First-principles data

When BeThLaSi3 (space group Imm2, #44) is calculated with r2SCAN+rVV10, the unit-cell volume is 241.6 Å³, the number of formula units Z is 2 and the volume per atom is 20.13 Å³.
We ran PET-MAD-S 1.6 (machine-learned potential) on P13C2 (space group R-3m, #166) and found that its cell volume V (hexagonal axes, Z = 3) is 808.7 Å³.
We ran r2SCAN meta-GGA on TaTi2Mg (space group Cmmm, #65) and found that its unit cell volume (8 atoms) is 148.4 Å³.
We ran r2SCAN meta-GGA on CuBa2O3 (space group Immm, #71) and found that its conventional cell volume is 204.3 Å³, its number of formula units Z is 2 and its volume per atom is 17.03 Å³.
When PdNiO4 (space group Fdd2, #43) is calculated with r2SCAN+rVV10, the unit-cell volume (Z = 8) is 451.7 Å³ and the volume per atom is 9.410 Å³.
When Bi2CoLa4 (space group Cmmm, #65) is calculated with GGA-PBEsol, the unit-cell volume is 411.0 Å³ and the number of atoms in the cell is 14.
When Tl2LaAcTeSe3 (space group Pm, #6) is calculated with HSE06 hybrid DFT, the unit cell volume (8 atoms) is 280.7 Å³.
When ScAg2O4 (space group I41/a) is calculated with r2SCAN meta-GGA, the conventional cell volume is 323.7 Å³ and the number of atoms in the cell is 28.